Calculations on K2MgRuH6 in Fm-3m with rev-vdW-DF2 yield a magnetic moment of 0.00 μB per formula unit.
With r2SCAN, we obtain for CoPt in R-3m a magnetic moment per formula unit of 2.21 μB.